Computed values

Task: estimate the Eliashberg theory (on r²SCAN's linear response, with PBEsol's spin-orbit correction) result for SbTeSe₄ in No. 10.
Answer: Sommerfeld coefficient γ in r2SCAN, with any correction for spin-orbit coupling 12.71 mJ/(mol K²), superconducting temperature by anisotropic Eliashberg theory in r2SCAN, with any correction for spin-orbit coupling 6.3 K, electron-phonon coupling λ 1.03, superconducting temperature by isotropic Eliashberg theory in r2SCAN, with any correction for spin-orbit coupling 6.1 K, spread of the superconducting gap over the Fermi surface in r2SCAN, with any correction for spin-orbit coupling 34 % and London penetration depth without defects in r2SCAN, with any correction for spin-orbit coupling 116 nm

Task: estimate the r²SCAN with the coupling to phonons result for CuAl₂Se₄ in No. 121.
Answer: Sommerfeld coefficient γ in r2SCAN, with any correction for spin-orbit coupling 12.00 mJ/(mol K²)

Task: estimate the Eliashberg theory (on r²SCAN's linear response, with PBEsol's spin-orbit correction) result for PtB (platinum monoboride) in No. 166.
Answer: Sommerfeld coefficient γ in r2SCAN, with any correction for spin-orbit coupling 0.90 mJ/(mol K²), superconducting temperature by anisotropic Eliashberg theory in r2SCAN, with any correction for spin-orbit coupling 0.0 K, electron-phonon coupling λ 0.24, superconducting temperature by isotropic Eliashberg theory in r2SCAN, with any correction for spin-orbit coupling 0.0 K, product of λ and the phonons' mean square energy in r2SCAN, with any correction for spin-orbit coupling 193 meV² and logarithmic mean energy of the phonons that couple 13.0 meV

Q: What does Eliashberg theory (on r²SCAN's linear response, with PBEsol's spin-orbit correction) give for C15 ZrW₂?
A: The Sommerfeld coefficient γ in r2SCAN, with any correction for spin-orbit coupling is 3.62 mJ/(mol K²), the superconducting temperature by anisotropic Eliashberg theory in r2SCAN, with any correction for spin-orbit coupling is 0.0 K, the electron-phonon coupling λ is 0.21, the superconducting temperature by isotropic Eliashberg theory is 0.0 K, the product of λ and the phonons' mean square energy in r2SCAN, with any correction for spin-orbit coupling is 79 meV² and the logarithmic mean energy of the phonons that couple in r2SCAN, with any correction for spin-orbit coupling is 17.9 meV.
When it is measured, the superconducting temperature is 2.16 K.

Q: What does r²SCAN with the coupling to phonons give for ScTiN₂ in No. 166 (spin-orbit: if heavy)?
A: The Sommerfeld coefficient γ in r2SCAN, with any correction for spin-orbit coupling is 4.50 mJ/(mol K²).

Task: estimate the Eliashberg theory (on r²SCAN's linear response, with PBEsol's spin-orbit correction) result for In₅Te₆ in No. 12.
Answer: Sommerfeld coefficient γ in r2SCAN, with any correction for spin-orbit coupling 9.77 mJ/(mol K²), superconducting temperature by anisotropic Eliashberg theory in r2SCAN, with any correction for spin-orbit coupling 0.4 K, electron-phonon coupling λ 0.46, superconducting temperature by isotropic Eliashberg theory 0.4 K, London penetration depth without defects in r2SCAN, with any correction for spin-orbit coupling 62 nm and coherence length without defects in r2SCAN, with any correction for spin-orbit coupling 1987 nm

Q: What does r²SCAN with the coupling to phonons give for Sc₄P₃S in No. 139?
A: The Sommerfeld coefficient γ in r2SCAN, with any correction for spin-orbit coupling is 4.81 mJ/(mol K²).

Q: What does r²SCAN with the coupling to phonons give for ScZrNb₄Cu₃ in No. 129 (spin-orbit: if heavy)?
A: The Sommerfeld coefficient γ in r2SCAN, with any correction for spin-orbit coupling is 44.02 mJ/(mol K²).

Q: What does r²SCAN with the coupling to phonons give for Al2B3 in R-3m (spin-orbit: if heavy)?
A: The Sommerfeld coefficient γ in r2SCAN, with any correction for spin-orbit coupling is 2.87 mJ/(mol K²).

Q: What does r²SCAN with the coupling to phonons give for MoRu₃B₈ in No. 25 (spin-orbit: if heavy)?
A: The Sommerfeld coefficient γ in r2SCAN, with any correction for spin-orbit coupling is 8.98 mJ/(mol K²).

Q: What does r²SCAN with the coupling to phonons give for LiSc3Ru2 in P-3m1 (spin-orbit: if heavy)?
A: The Sommerfeld coefficient γ in r2SCAN, with any correction for spin-orbit coupling is 8.30 mJ/(mol K²).

Task: estimate the Eliashberg theory (on r²SCAN's linear response, with PBEsol's spin-orbit correction) result for Hf₂ZrN in No. 65.
Answer: Sommerfeld coefficient γ in r2SCAN, with any correction for spin-orbit coupling 4.77 mJ/(mol K²), superconducting temperature by anisotropic Eliashberg theory in r2SCAN, with any correction for spin-orbit coupling 0.0 K, electron-phonon coupling λ 0.29, superconducting temperature by isotropic Eliashberg theory 0.0 K, product of λ and the phonons' mean square energy in r2SCAN, with any correction for spin-orbit coupling 259 meV² and logarithmic mean energy of the phonons that couple in r2SCAN, with any correction for spin-orbit coupling 20.4 meV

Q: What does r²SCAN with the coupling to phonons give for Ti₂Ge₃Si in No. 20?
A: The Sommerfeld coefficient γ in r2SCAN, with any correction for spin-orbit coupling is 6.11 mJ/(mol K²).

Task: estimate the Eliashberg theory (on r²SCAN's linear response, with PBEsol's spin-orbit correction) result for PdAuPb₄ in No. 97.
Answer: Sommerfeld coefficient γ in r2SCAN, with any correction for spin-orbit coupling 10.68 mJ/(mol K²), superconducting temperature by anisotropic Eliashberg theory in r2SCAN, with any correction for spin-orbit coupling 3.2 K, electron-phonon coupling λ in r2SCAN, with any correction for spin-orbit coupling 0.95, superconducting temperature by isotropic Eliashberg theory in r2SCAN, with any correction for spin-orbit coupling 3.2 K, spread of the superconducting gap over the Fermi surface in r2SCAN, with any correction for spin-orbit coupling 17 % and London penetration depth without defects in r2SCAN, with any correction for spin-orbit coupling 61 nm

Q: What does r²SCAN with the coupling to phonons give for Nb2MoGa in P42/mmc (spin-orbit: if heavy)?
A: The Sommerfeld coefficient γ in r2SCAN, with any correction for spin-orbit coupling is 14.26 mJ/(mol K²).

Task: estimate the r²SCAN with the coupling to phonons result for Ti₃SiN₂ in No. 194.
Answer: Sommerfeld coefficient γ in r2SCAN, with any correction for spin-orbit coupling 8.31 mJ/(mol K²)

Task: estimate the Eliashberg theory (on r²SCAN's linear response, with PBEsol's spin-orbit correction) result for antiperovskite La₃SnN.
Answer: Sommerfeld coefficient γ in r2SCAN, with any correction for spin-orbit coupling 11.89 mJ/(mol K²), superconducting temperature by anisotropic Eliashberg theory in r2SCAN, with any correction for spin-orbit coupling 1.9 K, electron-phonon coupling λ 0.599, superconducting temperature by isotropic Eliashberg theory in r2SCAN, with any correction for spin-orbit coupling 1.9 K, spread of the superconducting gap over the Fermi surface in r2SCAN, with any correction for spin-orbit coupling 37 % and London penetration depth without defects in r2SCAN, with any correction for spin-orbit coupling 61 nm

Q: What does r²SCAN with the coupling to phonons give for ScZrNb₃C₃N₂ in No. 160 (spin-orbit: if heavy)?
A: The Sommerfeld coefficient γ in r2SCAN, with any correction for spin-orbit coupling is 14.95 mJ/(mol K²).

Q: What does Eliashberg theory (on r²SCAN's linear response, with PBEsol's spin-orbit correction) give for Heusler YAu₂In in No. 225?
A: The Sommerfeld coefficient γ in r2SCAN, with any correction for spin-orbit coupling is 7.08 mJ/(mol K²), the superconducting temperature by anisotropic Eliashberg theory in r2SCAN, with any correction for spin-orbit coupling is 2.4 K, the electron-phonon coupling λ is 0.85, the superconducting temperature by isotropic Eliashberg theory is 2.4 K, the spread of the superconducting gap over the Fermi surface in r2SCAN, with any correction for spin-orbit coupling is 58 % and the London penetration depth without defects in r2SCAN, with any correction for spin-orbit coupling is 43 nm.